Task: estimate the r2SCAN with spin–orbit coupling result for FePd8 intermetallic in I4/mmm, No. 139.
Answer: magnetic hardness parameter 0.90, bound on the energy product 60 kJ/m³ and spin magnetisation 0.55 T